First-principles data

Q: What does optB88-vdW give for monoclinic Co₃Pd₃Si₂Ge [Pm] (remark: another spin order may be lower)?
A: The total magnetic moment is 1.75 μB/formula unit.

Task: estimate the r²SCAN+U result for tetragonal Mo₉CoNa₂₀O₄₀ [I-4] (remark: the magnetic order is undecided).
Answer: total magnetic moment 1.00 μB/formula unit

Q: What does r²SCAN+rVV10 give for tetragonal RhLa₃Te₂ [I4/mmm]?
A: The total magnetic moment is 0.00 μB/formula unit.

Task: estimate the r²SCAN+rVV10 result for rhombohedral In₂MgSe₂S₂ [R-3m].
Answer: total magnetic moment 0.00 μB/formula unit